Calculated properties

| compound | space group | system | theory | static permittivity, as AMSET was given it | polar phonon's effective energy [meV] |
|---|---|---|---|---|---|
| tetragonal MgBeGeSe4 | #82 | temperature: 300, carriers: holes, doping: 19 | phonons at Γ and the response to a field (r2SCAN+rVV10) | 8.7 | 35 |